First-principles data

Compound	Space group	Method	Result
TaTiNi₂	P4/mmm	r²SCAN	unit-cell volume (4 atoms) 55.35 Å³
Zr2Ru3PtSi3	Amm2	MACE-MPA-0 (machine-learned potential)	unit-cell volume 275.6 Å³; number of atoms in the cell 18; volume per atom 15.31 Å³
magnesium tin nitride (MgSnN₂)	P4̄m2	r2SCAN+rVV10	unit-cell volume (4 atoms) 55.16 Å³
NiBe3	I4/mmm	r²SCAN	unit-cell volume 66.80 Å³; number of formula units Z 2
CoAl₂Cu	P4/mmm	PET-OMat-S (machine-learned potential)	unit-cell volume 49.76 Å³; number of atoms in the cell 4; volume per atom 12.44 Å³
Pb₂CuS₃	Immm	r²SCAN	unit-cell volume 276.8 Å³; number of atoms in the cell 12
BaBi₂	Cmcm	MACE-MPA-0 (machine-learned potential)	unit-cell volume (12 atoms) 457.8 Å³
Rb₂BiBS₄	P2₁/m	r²SCAN	unit-cell volume 457.9 Å³; number of atoms in the cell 16
alpha-caesium perrhenate	I4₁/amd	GGA-PBEsol	unit-cell volume (Z = 4) 511.4 Å³; volume per atom 21.31 Å³
InGa4As5	Imm2	PET-OMat-S (machine-learned potential)	unit-cell volume (20 atoms) 498.5 Å³
AgMnCrS₄	Imma	r²SCAN	unit-cell volume 521.9 Å³; number of atoms in the cell 28
GaAlN₂	P3m1	GGA-PBE	unit-cell volume 44.89 Å³; number of formula units Z 1; volume per atom 11.22 Å³